Computed values

Within r²SCAN+U, orthorhombic Na2FeCl4 [Pbam, orthorhombic] is found to have an energy above hull of 4 meV/atom and a density of 2.63 g/cm³. trigonal SnSi5 [P3m1, trigonal] was studied in DFT (PBEsol), where its energy of formation equals 0.10 eV per atom. Within DFT (r2SCAN), monoclinic Cr2N [P2_1/c, monoclinic] is found to have a mean Bader basin volume (Cr) of 11.0 Å³ and a mean Bader basin volume (N) of 9.5 Å³. Ca5LaPd6 [Cmmm] was studied in DFT (r2SCAN), where its electrons per atom (filled shells, La 5d) equals 2.3, its band centre from the Fermi level (filled shells, La 5d) equals -2.49 eV, its electrons per atom (filled shells, La 4f) equals 0.2, its band centre from the Fermi level (filled shells, La 4f) equals -2.44 eV, its electrons per atom (filled shells, Pd 4d) equals 9.6 and its band centre from the Fermi level (filled shells, Pd 4d) equals -2.84 eV.